DFT results

BiBa4AsO8 [Cmmm, no. 65] / r2SCAN meta-GGA / unit-cell volume: 468.7 Å³ / number of atoms in the cell: 28
copper molybdenum oxide (Cu2MoO5) [C2/m, no. 12] / r2SCAN meta-GGA / unit-cell volume: 425.4 Å³ / number of atoms in the cell: 32
Nb2Cr2CN2 [Imm2] / HSE06 hybrid DFT / unit-cell volume: 155.6 Å³ / number of atoms in the cell: 14 / volume per atom: 11.11 Å³
MgCaSrSi2O7 [P2_1, no. 4] / r2SCAN meta-GGA / unit-cell volume (Z = 2): 318.5 Å³
OsBeSi [I4mm] / r2SCAN meta-GGA / unit-cell volume (6 atoms): 67.74 Å³ / volume per atom: 11.29 Å³
BaMg2In2 intermetallic [I4/mmm, no. 139] / r2SCAN+rVV10 / unit-cell volume: 294.8 Å³ / number of atoms in the cell: 10
Hf6CoAl2 intermetallic [P-62m, no. 189] / r2SCAN meta-GGA / unit-cell volume (9 atoms): 174.4 Å³
Cd2GeS4 [I-42m] / HSE06+D3 / unit-cell volume (14 atoms): 337.4 Å³
aluminum tantalum oxide (AlTaO4) [P2/c, no. 13] / DFT (PBEsol) / unit-cell volume: 121.4 Å³ / number of formula units Z: 2
strontium magnesium chloride (SrMgCl4) [P4/mmm, no. 123] / PET-MAD-S 1.6 (machine-learned potential) / unit-cell volume: 148.3 Å³ / number of formula units Z: 1
PtCuAl2 intermetallic [P-3m1, no. 164] / DFT (PBEsol) / unit-cell volume (4 atoms): 63.69 Å³
Nb2SrSi2C [P4/mmm, no. 123] / DFT (PBEsol) / unit-cell volume: 105.7 Å³ / number of formula units Z: 1